{"formula": "CuInSSe", "sg": "I212121", "case": "at 300 kelvin", "xc": "r2SCAN", "lattice component of thermal conductivity (κl) [W/(m K)]": 6.3, "kL (no isotope scattering) [W/(m K)]": 6.3, "lattice contribution to the thermal conductivity with 100 nm grains [W/(m K)]": 2.5, "phononic thermal diffusivity [mm²/s]": 3.7, "volumetric heat capacity at constant volume [MJ/(m³ K)]": 1.70, "anharmonic phonon linewidth as a percentage of phonon frequency (weighted by heat capacity)": 2.9}
{"formula": "2D heterostructure In2Se3-tet/cadmium iodide", "xc": "r2SCAN+rVV10 with HSE06 band edges", "conduction-band edge of In2Se3-tet above that of CdI2 [eV]": -0.445}
{"formula": "Ca2HgBr6", "sg": "C2/m", "case": "sheet, 1 layer", "xc": "rVV10", "energy of cleavage [J m⁻²]": 0.23}
{"formula": "Ga2S3Y6", "sg": "C2/m", "xc": "r2SCAN", "main component Vzz of the EFG tensor at Ga [×10²¹ V/m²]": -7.53, "EFG asymmetry parameter η at the Ga site": 0.01, "Ga quadrupolar coupling constant CQ (absolute value) [MHz]": 31.1, "frequency of the uppermost Ga NQR line [MHz]": 15.6}
{"formula": "LaYNiCu", "sg": "Amm2", "xc": "PBEsol", "min. optical phonon freq. at Γ (imag. as negative) [cm-1]": 94.29, "EPC constant λ": 0.633, "mean free path of electrons at 300 K [nm]": 2.906}
{"formula": "BaH2O14P4Si", "sg": "P-1", "xc": "r2SCAN", "dimensionless Fröhlich coupling strength for electrons": 3.14, "Eb (electron polaron) [meV]": 195, "effective mass of the electron polaron [mₑ]": 1.1, "average energy of the polar longitudinal-optic modes [meV]": 59}
{"formula": "SnGe4Si", "sg": "P3m1", "xc": "PBEsol", "formation energy [eV/atom]": 0.06}
{"formula": "F6FeInNa", "sg": "P42nm", "xc": "r2SCAN+U shifted to the HSE06 gap", "computed offset of the absorption onset above the band gap [eV]": 2.81, "absorption threshold for vertical transitions at α = 10 μm⁻¹ [eV]": 7.23, "linear absorption coefficient (direct transitions, 589 nm) [per μm]": 0.00, "limiting efficiency of a 0.5-micrometre-thick solar cell based on the direct absorption spectrum [%]": 0.5}
{"formula": "Cm2Ta2O7Cl2", "sg": "C2/m", "xc": "r2SCAN", "volume per atom [A^3/atom]": 14.6}
{"formula": "Cs2SnAs2S6", "sg": "P-3m1", "xc": "r2SCAN+rVV10", "main component Vzz of the EFG tensor at As [×10²¹ V/m²]": -20.9, "EFG asymmetry parameter η at the As site": 0.00, "As quadrupolar coupling constant CQ (absolute value) [MHz]": 157, "frequency of the uppermost As NQR line [MHz]": 78.4, "main component Vzz of the EFG tensor at S [×10²¹ V/m²]": -15.8, "EFG asymmetry parameter η at the S site": 0.96}
{"formula": "Li2S6TiV2", "sg": "C2/m", "xc": "r2SCAN", "volume per atom [A^3/atom]": 17.2}
{"formula": "BaLaO6Ti2", "sg": "P4/mmm", "xc": "r2SCAN+U", "dNN(Ti–O) [Å]": 1.96, "dNN(La–O) [Å]": 2.71, "dNN(Ba–O) [Å]": 2.81}
{"formula": "Br3ClU", "sg": "C2/m", "xc": "r2SCAN+rVV10", "net magnetization [μB per atom]": 0.40}
{"formula": "K2O7P2Sn", "sg": "P21/c", "xc": "r2SCAN", "me* at 14° from the ab-plane normal [mₑ]": 1.5, "electron effective mass along [010] [mₑ]": 1.6, "electron effective mass in a direction tilted 14 degrees from the a axis [mₑ]": 5.0}
{"formula": "Y2AgP2O", "sg": "C2/m", "xc": "r2SCAN+SOC", "remark": "The undoped crystal's own electrons and holes change the coefficient by 10 μV/K or more up to 10¹⁹ per cm³ at 300 K, up to 10²⁰ at 600 K and up to 10²⁰ at 900 K, and the second set's often at heavier doping and lower temperature too. Those values, of which some even have their sign reversed, hang on the gap, and on giving electrons and holes the same relaxation time. r2SCAN usually makes a gap too narrow. HSE06 gives these bands a gap of 0.35 eV", "undoped thermopower at 300 K with ∇T along the direction of best electrical conduction [μV K⁻¹]": -121, "undoped thermopower at 600 K with ∇T along the direction of best electrical conduction [μV K⁻¹]": -93, "undoped thermopower at 900 K with ∇T along the direction of best electrical conduction [μV K⁻¹]": -81, "intrinsic thermopower along the second most conductive direction at 300 K [μV K⁻¹]": -39, "intrinsic thermopower along the second most conductive direction at 600 K [μV K⁻¹]": 6, "intrinsic thermopower along the second most conductive direction at 900 K [μV K⁻¹]": 25}
{"formula": "AgIn2Ni2", "sg": "P3m1", "xc": "PBEsol", "formation energy [eV/atom]": -0.08}